According to DFT (r2SCAN), cubic LaYInGa (F-43m) has an energy above hull of 113 meV/atom, a cohesive energy of 3.92 eV/atom, a states at Fermi level of 0.45 per eV per atom, an unenhanced Sommerfeld coefficient of 4.28 mJ/(mol K²) and a density of 6.37 g/cm³. According to DFT (r2SCAN), rhombohedral YbAu3Al7 (R-3c) has an energy above hull of 10 meV/atom, a cohesive energy of 3.92 eV/atom, a states at Fermi level of 0.57 per eV per atom, an unenhanced Sommerfeld coefficient of 14.9 mJ/(mol K²), a density of 8.05 g/cm³ and a formation energy with spin-orbit coupling of -0.558 eV/atom. According to DFT (r2SCAN), hexagonal SrNiCuSi (P63mc) has an energy above hull of 3 meV/atom, a cohesive energy of 4.17 eV/atom, a states at Fermi level of 0.40 per eV per atom, an unenhanced Sommerfeld coefficient of 3.76 mJ/(mol K²) and a density of 5.23 g/cm³. According to r2SCAN+rVV10, trigonal TiV2Se4S2 (P3m1) has an energy above hull of 84 meV/atom, a cohesive energy of 4.54 eV/atom, a states at Fermi level of 0.14 per eV per atom, an unenhanced Sommerfeld coefficient of 3.06 mJ/(mol K²) and a density of 4.71 g/cm³. According to DFT (r2SCAN), Ru3Rh (P63/mmc) has an energy above hull of 12 meV/atom, a cohesive energy of 6.08 eV/atom, a states at Fermi level of 0.85 per eV per atom, an unenhanced Sommerfeld coefficient of 8.04 mJ/(mol K²) and a density of 12.46 g/cm³. According to DFT (r2SCAN), Ta2Nb5Fe (Pbam) has an energy above hull of 54 meV/atom, a cohesive energy of 6.56 eV/atom, a states at Fermi level of 0.96 per eV per atom, an unenhanced Sommerfeld coefficient of 18.08 mJ/(mol K²), a density of 10.67 g/cm³ and a formation energy with spin-orbit coupling of 0.025 eV/atom. According to DFT (r2SCAN), tetragonal ordered ScMg0.75Zn0.25 (P4/mmm) has an energy above hull of 10 meV/atom, a cohesive energy of 2.96 eV/atom, a states at Fermi level of 0.83 per eV per atom, an unenhanced Sommerfeld coefficient of 3.90 mJ/(mol K²) and a density of 3.00 g/cm³. At the DFT (r2SCAN) level, orthorhombic Nb3GeN (Cmcm) shows an energy above hull of 28 meV/atom, a cohesive energy of 6.43 eV/atom, a states at Fermi level of 0.40 per eV per atom, an unenhanced Sommerfeld coefficient of 4.70 mJ/(mol K²) and a density of 8.38 g/cm³. At the DFT (r2SCAN) level, La2CoIrN (P4/mmm) shows an energy above hull of 177 meV/atom, a cohesive energy of 5.66 eV/atom, a states at Fermi level of 0.36 per eV per atom, an unenhanced Sommerfeld coefficient of 4.20 mJ/(mol K²), a density of 9.30 g/cm³ and a formation energy with spin-orbit coupling of -0.742 eV/atom. At the DFT (r2SCAN) level, tetragonal YMnCoGe2 (I-4m2) shows an energy above hull of 12 meV/atom, a cohesive energy of 4.53 eV/atom, a states at Fermi level of 0.12 per eV per atom, an unenhanced Sommerfeld coefficient of 1.40 mJ/(mol K²) and a density of 6.89 g/cm³. According to DFT (r2SCAN), tetragonal CuZn4Ga (I4/mcm) has an energy above hull of 60 meV/atom, a cohesive energy of 2.10 eV/atom, a states at Fermi level of 0.27 per eV per atom, an unenhanced Sommerfeld coefficient of 3.78 mJ/(mol K²) and a density of 7.29 g/cm³. According to DFT (r2SCAN), monoclinic Ca2ZnSn2 (C2/m) has an energy above hull of 34 meV/atom, a cohesive energy of 3.05 eV/atom, a states at Fermi level of 0.21 per eV per atom, an unenhanced Sommerfeld coefficient of 2.45 mJ/(mol K²), a density of 4.81 g/cm³ and a formation energy with spin-orbit coupling of -0.621 eV/atom.